## Ca$_{2}$NiSi$_{2}$ (calcium nickel silicide) (C2/m)
r²SCAN results
electronic density of states at the Fermi level N(E$_{F}$): 0.52 per eV per atom

## Y$_{3}$Os$_{4}$Ge$_{13}$ (yttrium osmium germanide) (Pm$\bar{3}$n)
r²SCAN results
Y 4d electron count per atom (filled states): 2.0
barycentre of the filled part of the Y 4d band referenced to the Fermi energy: -3.09 eV
Os 5d electron count per atom (filled states): 7.2
barycentre of the filled part of the Os 5d band referenced to the Fermi energy: -2.81 eV
Ge 4s electron count per atom (filled states): 1.4
barycentre of the filled part of the Ge 4s band referenced to the Fermi energy: -8.53 eV